Simulation summary

[PET-OMAD-S (machine-learned potential)] ScRh3B2 (P6/mmm): unit cell volume (6 atoms) = 74.04 Å³, volume per atom = 12.34 Å³
[PET-OMat-S (machine-learned potential)] Zr2CN (P4/mmm): unit cell volume (Z = 1) = 50.32 Å³
[DFT-r2SCAN] Ca3S2Te (P-3m1): unit cell volume = 156.6 Å³, number of formula units Z = 1
[DFT-PBEsol] GaVGe2 (P3m1): unit cell volume (8 atoms) = 152.1 Å³
[r2SCAN+U] huntite-type CeFe3(BO3)4: unit cell volume (hexagonal axes) = 615.0 Å³, number of atoms in the cell = 60
[PBE+D3(BJ)] Hf3S5Se (P3m1): unit cell volume (9 atoms) = 197.7 Å³
[r2SCAN+rVV10] C8H7BaNO5 (P-1): unit cell volume = 441.8 Å³, number of atoms in the cell = 44
[DFT-r2SCAN] Nd11Ru4In9 (Cmmm): unit cell volume (Z = 2) = 1257 Å³
[DFT-r2SCAN] Pt15TcPS15 (P1): unit cell volume (Z = 1) = 548.2 Å³
[HSE06+D3] CdI2-type MgBr2: unit cell volume (Z = 1) = 76.56 Å³
[r2SCAN+D3(BJ)] Ba5Nb4O15 (P-3m1): unit cell volume (24 atoms) = 342.0 Å³
[DFT-PBEsol] AgSbSe2 (R-3m): unit cell volume (hexagonal axes, Z = 3) = 273.0 Å³
[DFT-r2SCAN] B4As2O9 (P3): unit cell volume = 210.3 Å³, number of formula units Z = 1
[EAM (force field)] Pt2PdNi6 (P4_2/mnm): unit cell volume = 215.1 Å³, number of atoms in the cell = 18, volume per atom = 11.95 Å³
[DFT-PBEsol] Rb2NaKH4 (Cmmm): unit cell volume (16 atoms) = 357.6 Å³, volume per atom = 22.35 Å³
[DFT-r2SCAN] HgCdTe2 (I-42d): unit cell volume = 564.8 Å³, number of formula units Z = 4, volume per atom = 35.30 Å³
[PET-OMat-S (machine-learned potential)] NiAlCu3 (Cm): unit cell volume (Z = 2) = 122.0 Å³
[DFT-PBE] cubic CsCdBr3: unit cell volume (Z = 1) = 178.1 Å³
[DFT-r2SCAN] Li2FeCoAs2 (P-4m2): unit cell volume (6 atoms) = 90.12 Å³, volume per atom = 15.02 Å³
[DFT-PBE] YCu3BeS4 (Pc): unit cell volume = 317.3 Å³, number of formula units Z = 2
[MACE-MPA-0 (machine-learned potential)] Y8RuCu2 (C2/m): unit cell volume = 570.1 Å³, number of atoms in the cell = 22, volume per atom = 25.91 Å³
[DFT-r2SCAN] CrCo5 (P4/mmm) (remark: doubtful): unit cell volume = 65.21 Å³, number of atoms in the cell = 6
[revTPSS] Ag3VO4 (C2/c): unit cell volume (Z = 4) = 453.5 Å³
[PET-MAD-S 1.6 (machine-learned potential)] Pt2Cu2AsPS4 (Cm): unit cell volume = 342.6 Å³, number of atoms in the cell = 20
[DFT-PBEsol] Sc4Zr5 (I4/mmm): unit cell volume = 407.1 Å³, number of atoms in the cell = 18, volume per atom = 22.62 Å³
[DFT (LDA)] LiZnPtSn (F-43m): unit cell volume = 242.3 Å³, number of formula units Z = 4
[PET-MAD-S 1.6 (machine-learned potential)] WRu3 (P4/mmm): unit cell volume = 56.81 Å³, number of formula units Z = 1
[DFT-r2SCAN] SrCa3Sb4N4 (Cm): unit cell volume = 518.0 Å³, number of formula units Z = 2, volume per atom = 21.58 Å³
[DFT-PBE] AgAlO2 (R3m): unit cell volume (hexagonal axes, Z = 3) = 133.2 Å³
[r2SCAN+rVV10] Au3IrOF4 (P-1): unit cell volume = 261.4 Å³, number of formula units Z = 2, volume per atom = 14.52 Å³
[DFT-r2SCAN] LiAlSeBr2 (Cc): unit cell volume = 552.8 Å³, number of atoms in the cell = 20
[DFT-PBE] TiWO5 (Pmm2): unit cell volume (14 atoms) = 189.1 Å³